## ordered W0.5Mo0.5SSe [R3m]
rev-vdW-DF2 results
volume: 19.1 Å3/atom

## Rb3Np(PO4)2 [C2/m]
r²SCAN results
volume: 17.0 Å3/atom

## TaAu2 [I4/mmm]
optB88-vdW results
volume: 17.6 Å3/atom

## wurtzite AlP [P63mc], (0001) plane strained biaxially by +2%
PET-OMat-S (machine-learned potential) results
volume: 21.5 Å3/atom